{"formula": "thallium oxychloride", "sg": "Pmmn", "xc": "r2SCAN+rVV10", "electron effective mass parallel to the layers [mₑ]": 0.26, "density of states effective mass for electrons [mₑ]": 0.28, "effective density of states for electrons at T = 300 K [per cm³]": 3.7e+18, "energy difference between the first and second conduction bands [eV]": 2.37, "effective mass of holes [mₑ]": 2.1, "hole eff. mass (in-plane) [mₑ]": 1.5}
{"formula": "La4N5Y", "sg": "I4", "xc": "DFT-r2SCAN", "αe": 1.05, "electron polaron stabilization energy [meV]": 54, "conduction-band polaron mass [mₑ]": 0.35, "mean LO phonon frequency ωLO [meV]": 52}
{"formula": "K3O3SV", "sg": "P21/m", "case": "point defect S_i", "xc": "DFT-HSE06", "(2+/0) charge transition level above the VBM [eV]": 0.71, "(2+/0) charge transition level below the CBM [eV]": 3.63, "(0/2-) charge transition level above the VBM [eV]": 3.74, "(0/2-) charge transition level below the CBM [eV]": 0.59}
{"formula": "HfLi4S4", "sg": "I-42m", "xc": "DFT-r2SCAN", "harmonic average of the effective mass of holes over crystal directions [mₑ]": 1.615}
{"formula": "ZrCoAl3", "sg": "Pnma", "xc": "DFT-r2SCAN", "zz component of the Zr electric-field-gradient tensor in its principal axis system [×10²¹ V/m²]": 5.12, "quadrupole asymmetry parameter for zirconium": 0.24, "abs(CQ) for Zr [MHz]": 21.8, "max. NQR freq. (Zr) [MHz]": 6.47, "zz component of the Co electric-field-gradient tensor in its principal axis system [×10²¹ V/m²]": 2.50, "quadrupole asymmetry parameter for cobalt": 0.03}
{"formula": "O7TaY3", "sg": "P-1", "case": "electron carriers", "xc": "r2SCAN + spin-orbit coupling", "maximum PF/τ at 300 K [×10¹⁰ W/(m K² s)]": 10, "maximum PF/τ at 600 K [×10¹⁰ W/(m K² s)]": 19, "maximum PF/τ at 900 K [×10¹⁰ W/(m K² s)]": 24}
{"formula": "AlCrLa3S7", "sg": "P21", "case": "T/K = 600", "xc": "DFT-r2SCAN", "50% thermal conductivity accumulation frequency at 100 nm grain size [cm^-1]": 32, "90% thermal conductivity accumulation frequency at 100 nm grain size [cm^-1]": 95}
{"formula": "Mg2P2Se6", "sg": "C2/m", "xc": "DFT-HSE06", "calculated E_gap [eV]": 2.9}
{"formula": "SnGe2SiTe8", "sg": "P-4", "xc": "DFT-r2SCAN", "remark": "doubtful: it relaxed to a cell whose proportions differ from the given one's by over 8%", "minimum optical phonon frequency ω_min at the Γ point (imaginary modes negative) [cm^-1]": 27.59, "one-third of the trace of the high-frequency dielectric tensor": 8.653, "n∞ (orientational average)": 2.942}
{"formula": "GaIn2La6", "sg": "P-62m", "xc": "DFT-r2SCAN", "(ρλ)_max (worst transport axis) [×10⁻¹⁶ Ω m²]": 52.0, "spin polarization of the current [%]": 68}
{"formula": "BaAg4Al6", "sg": "P-6m2", "xc": "DFT-r2SCAN", "shear modulus [GPa]": 37.0, "Young's modulus E [GPa]": 95.8, "negative ratio of transverse to axial strain": 0.29, "ρ [g/cm³]": 5.70, "incompressibility K [GPa]": 77.6, "universal anisotropy index A^U": 0.11}
{"formula": "bismuth oxyfluoride", "sg": "R-3m", "case": "+4.5% [1-100]/[0001] shear strain", "xc": "M11-L", "calculated lowest direct bandgap [eV]": 3.602, "measured": "unstrained BiOF (P4/nmm): band gap 3.4 eV"}